Ba$_{2}$TlPb (space group P2$_{1}$/m) by DFT-r2SCAN → distance between the nearest thallium and lead atoms 3.17 Å, distance between the nearest barium and lead atoms 3.66 Å, distance between the nearest barium and thallium atoms 3.67 Å
TbCoH$_{4}$ (space group Cmcm) by DFT-r2SCAN → distance between the nearest cobalt and hydrogen atoms 1.63 Å, distance between the nearest terbium and hydrogen atoms 2.27 Å